Calculations on monoclinic Na<sub>3</sub>Ti<sub>4</sub>O<sub>9</sub> [C2/m, no. 12] with r²SCAN yield a density of 3.87 g/cm3, a ΔE vs. competing phases of 125 meV atom⁻¹, an E<sub>coh</sub> per atom of 5.81 eV atom⁻¹ and a density of states at the Fermi energy of 0.13 per eV per atom.
Calculations on CaBe2(BO3)2 [P-1] with r²SCAN yield a density of 2.80 g/cm3, a ΔE vs. competing phases of 43 meV atom⁻¹ and an E<sub>coh</sub> per atom of 6.46 eV atom⁻¹.